Simulation summary

With HSE12s, we obtain for CSi7 (Pm) a conventional cell volume (Z = 1) of 137.4 Å³.

With PBE, we obtain for HgN2Ti2 (P4mm) a conventional cell volume of 86.20 Å³ and a number of atoms in the cell of 5.

With PET-MAD-S 1.6 (machine-learned potential), we obtain for CdHg4Te5 (I-4m2) a conventional cell volume of 709.8 Å³ and a number of formula units Z of 2.

Calculations on YSc2O4 (Cmcm) with r2SCAN yield a conventional cell volume (28 atoms) of 331.8 Å³ and a volume per atom of 11.85 Å³.